Calculated properties

- NbFrBr$_{6}$ (C2/c): r²SCAN+rVV10 zz component of the Fr electric-field-gradient tensor in its principal axis system -1.12 ×10²¹ V/m², electric field gradient asymmetry η at the francium nucleus 0.53, zz component of the Nb electric-field-gradient tensor in its principal axis system -0.55 ×10²¹ V/m², electric field gradient asymmetry η at the niobium nucleus 0.70, magnitude of the Nb quadrupole coupling constant 4.25 MHz, maximum niobium nuclear quadrupole resonance (NQR) frequency 0.679 MHz
- Ba2InSb2 (Cmc21): r²SCAN+rVV10 zz component of the In electric-field-gradient tensor in its principal axis system 3.83 ×10²¹ V/m², electric field gradient asymmetry η at the indium nucleus 0.26, magnitude of the In quadrupole coupling constant 71.6 MHz, maximum indium nuclear quadrupole resonance (NQR) frequency 11.9 MHz
- FeLi$_{4}$Si$_{2}$O$_{7}$ (Cc): r²SCAN+U zz component of the Fe electric-field-gradient tensor in its principal axis system 16.7 ×10²¹ V/m², electric field gradient asymmetry η at the iron nucleus 0.79
- Hg$_{2}$TeSe (I$\bar{4}$2d): r²SCAN+rVV10 zz component of the Te electric-field-gradient tensor in its principal axis system -2.64 ×10²¹ V/m², electric field gradient asymmetry η at the tellurium nucleus 0.00, zz component of the Se electric-field-gradient tensor in its principal axis system 1.87 ×10²¹ V/m², electric field gradient asymmetry η at the selenium nucleus 0.00
- Ga$_{2}$In$_{2}$Ca$_{3}$ (C2/m): r2SCAN zz component of the In electric-field-gradient tensor in its principal axis system -12.2 ×10²¹ V/m², electric field gradient asymmetry η at the indium nucleus 0.88, magnitude of the In quadrupole coupling constant 228 MHz, maximum indium nuclear quadrupole resonance (NQR) frequency 35.5 MHz, zz component of the Ga electric-field-gradient tensor in its principal axis system 5.20 ×10²¹ V/m², electric field gradient asymmetry η at the gallium nucleus 0.61
- Ga$_{8}$Cu$_{3}$Mo$_{2}$ (I$\bar{4}$3d): r2SCAN zz component of the Mo electric-field-gradient tensor in its principal axis system -0.95 ×10²¹ V/m², electric field gradient asymmetry η at the molybdenum nucleus 0.00, magnitude of the Mo quadrupole coupling constant 0.506 MHz, maximum molybdenum nuclear quadrupole resonance (NQR) frequency 0.152 MHz, zz component of the Cu electric-field-gradient tensor in its principal axis system -6.79 ×10²¹ V/m², electric field gradient asymmetry η at the copper nucleus 0.09
- Ni$_{2}$Zr$_{2}$Hf$_{3}$ (C2/m): r2SCAN zz component of the Zr electric-field-gradient tensor in its principal axis system 2.59 ×10²¹ V/m², electric field gradient asymmetry η at the zirconium nucleus 0.70, magnitude of the Zr quadrupole coupling constant 11.0 MHz, maximum zirconium nuclear quadrupole resonance (NQR) frequency 3.06 MHz, zz component of the Ni electric-field-gradient tensor in its principal axis system 4.87 ×10²¹ V/m², electric field gradient asymmetry η at the nickel nucleus 0.70
- Z phase (NbCrN): r2SCAN zz component of the Cr electric-field-gradient tensor in its principal axis system -1.67 ×10²¹ V/m², electric field gradient asymmetry η at the chromium nucleus 0.00, magnitude of the Cr quadrupole coupling constant 6.06 MHz, maximum chromium nuclear quadrupole resonance (NQR) frequency 3.03 MHz, zz component of the Nb electric-field-gradient tensor in its principal axis system 5.61 ×10²¹ V/m², electric field gradient asymmetry η at the niobium nucleus 0.00
- LaSrSe$_{2}$ (R$\bar{3}$m): r²SCAN+rVV10 zz component of the Sr electric-field-gradient tensor in its principal axis system -0.51 ×10²¹ V/m², electric field gradient asymmetry η at the strontium nucleus 0.00, magnitude of the Sr quadrupole coupling constant 3.78 MHz, maximum strontium nuclear quadrupole resonance (NQR) frequency 0.629 MHz, zz component of the La electric-field-gradient tensor in its principal axis system -0.28 ×10²¹ V/m², electric field gradient asymmetry η at the lanthanum nucleus 0.00
- Pt$_{3}$NiFe (C2/c): r2SCAN zz component of the Fe electric-field-gradient tensor in its principal axis system -2.68 ×10²¹ V/m², electric field gradient asymmetry η at the iron nucleus 0.17, zz component of the Ni electric-field-gradient tensor in its principal axis system 2.15 ×10²¹ V/m², electric field gradient asymmetry η at the nickel nucleus 0.23, magnitude of the Ni quadrupole coupling constant 8.43 MHz, maximum nickel nuclear quadrupole resonance (NQR) frequency 4.25 MHz
- CuMnBaAs$_{2}$ (I$\bar{4}$m2): r2SCAN zz component of the Ba electric-field-gradient tensor in its principal axis system -1.66 ×10²¹ V/m², electric field gradient asymmetry η at the barium nucleus 0.00, magnitude of the Ba quadrupole coupling constant 9.48 MHz, maximum barium nuclear quadrupole resonance (NQR) frequency 4.74 MHz, zz component of the Mn electric-field-gradient tensor in its principal axis system 2.04 ×10²¹ V/m², electric field gradient asymmetry η at the manganese nucleus 0.00
- PdRhLa$_{4}$ (P4/mcc): r2SCAN zz component of the Pd electric-field-gradient tensor in its principal axis system -2.97 ×10²¹ V/m², electric field gradient asymmetry η at the palladium nucleus 0.00, magnitude of the Pd quadrupole coupling constant 47.4 MHz, maximum palladium nuclear quadrupole resonance (NQR) frequency 14.2 MHz